DFT results

triclinic lanthanum iodide LaI4 in No. 2 was studied in rev-vdW-DF2, where its isolated-layer ionization energy IE (work function if metallic) equals 6.40 eV, its areal magnetization of an isolated monolayer equals 0 μB per nm², its computed monolayer Eg,dir − Eg equals 0.01 eV and its computed band gap increase from bulk to freestanding monolayer equals 0.15 eV.
Within r2SCAN+rVV10, Ba2MgBr6 in P21/c is found to have an electron effective mass along the b axis of 0.34 mₑ, an electron effective mass me* at 10° from a of 0.36 mₑ and a conduction-band effective mass at 10° from the normal to the (001) plane of 0.40 mₑ.
Within r2SCAN meta-GGA, tetragonal ordered NiGa0.8Al0.2 in No. 123 is found to have a PDOS(EF) of nickel 3d orbitals per eV per atom of Ni of 0.48, a PDOS(EF) of gallium 4s orbitals per eV per atom of Ga of 0.048, a PDOS(EF) of gallium 4p orbitals per eV per atom of Ga of 0.23 and a PDOS(EF) of aluminum 3p orbitals per eV per atom of Al of 0.22.
Within r2SCAN+U+rVV10, MnPtCl6 in C2 is found to have an effective mass of holes in a direction inclined at 3° to [101] of 1.3 mₑ, an effective mass of holes in the b direction of 7.0 mₑ and an effective mass of holes in a direction inclined at 2° to [10−1] of 8.4 mₑ.
Within r2SCAN meta-GGA, the (20-1) surface of Nb2VSe4 in C2/m (ending in Se over Se and Nb) is found to have an isotropic surface stress f (tensile positive) of 1.0 N/m.
Within r2SCAN+rVV10, rhombohedral cadmium tin bromide CdSn2Br6 in No. 166 is found to have an effective mass of conduction electrons within the a–b plane of 0.31 mₑ and an electron effective mass along [001] of 0.74 mₑ.
Within r2SCAN meta-GGA, monoclinic intermetallic PdPtIn in No. 11 is found to have a magnitude of the In quadrupole coupling constant of 76.0 MHz and a maximum indium nuclear quadrupole resonance (NQR) frequency of 12.5 MHz.
orthorhombic intermetallic PbPd6Bi in No. 38 was studied in vdW-DF2 (remark: doubtful: it includes the strain energy of another functional's geometry), where its ΔEf equals -0.05 eV atom⁻¹.